Simulation summary

orthorhombic B4Mn (010) (#58), film 8.0 angstroms in thickness | mBEEF (remark: doubtful) | work function: 5.97 eV